Calculated properties

1. orthorhombic dicobalt silicide (101)/trigonal CaMg2As2(0001) interface: r²SCAN+rVV10 with HSE06 band edges (remark: this method failed a lab check: a barrier's change between two metals on one substrate) Schottky barrier Φ_n 0.54 eV, Schottky barrier Φ_p 1.31 eV
2. D03 LaMg3(111)/rhombohedral thallium(I) oxide (0001) interface: r²SCAN+rVV10 with HSE06 band edges (remark: this method failed a lab check: a barrier's change between two metals on one substrate) Schottky barrier Φ_n -0.29 eV, Schottky barrier Φ_p 1.25 eV
3. a-La0.8Zn0.2O1.4/gallium nitride interface: r²SCAN with hybrid band edges (remark: a learned potential made the glass; this method failed a lab check: barrier for electrons) CBO (La0.8Zn0.2O1.4 relative to GaN) 1.428 eV
4. NiGe on SiGe(001): r²SCAN with HSE06 band edges Schottky barrier Φ_n 0.70 eV, Schottky barrier Φ_p 0.33 eV